First-principles data

Calculations on Na2MoO2F4 in P21/c with r2SCAN meta-GGA yield a vibrational entropy (50 K) of 21.6 J/(mol K), a vibrational entropy (100 K) of 67.5 J/(mol K), a vibrational entropy (200 K) of 156.6 J/(mol K), a vibrational entropy (298 K) of 225.0 J/(mol K), a vibrational entropy (600 K) of 364.5 J/(mol K) and a vibrational entropy (1000 K) of 474.3 J/(mol K).
With r2SCAN meta-GGA, we obtain for BaCu5GaP2 in P4/mmm an energy above hull of 0.0 meV/atom, a cohesive energy of 3.90 eV/atom, a states at Fermi level of 0.25 per eV per atom, an unenhanced Sommerfeld coefficient of 5.31 mJ/(mol K²) and a density of 6.67 g/cm³.
Calculations on Ni2WAl in P-1 with PET-MAD, harmonic, on a structure that the potential relaxed and DFT didn't yield a ratio of the lowest phonon gap's upper edge to its lower (1 if there is no gap) by a learned potential of 1, a zero-point energy by a learned potential of 38.3 meV per atom and a vibrational entropy at 298 K by a learned potential of 113.2 J/(mol K).
With r²SCAN+rVV10, we obtain for melt-quenched amorphous Ge7Sb35Te58 (remark: a learned potential made the glass) a vibrational entropy at 300 K of 6.01 k_B per atom and a zero-point energy of 17.3 meV/atom.